* K2Hg3NiO6 [#148], temperature: 600, bands: hse06, carriers: electrons, doping: 19: AMSET without the carriers' screening of phonons (r2SCAN's bands fitted to HSE06's, with spin-orbit coupling) AMSET electron drift mobility at T = 600 K 0.0 cm²/(V s), electron drift mobility along the second-best axis at T = 600 K from AMSET 0.0 cm²/(V s), polar optical phonon (POP) fraction of intrinsic electron scattering at 600 K 84 %, intrinsic electron–polar-phonon scattering rate at 600 K 533.2 per ps, electron mobility at n = 10¹⁹ cm⁻³ and 600 K (AMSET) 0.0 cm²/(V s), electron conductivity σn at 600 K (10¹⁹ electrons/cm³, AMSET) 1 S/cm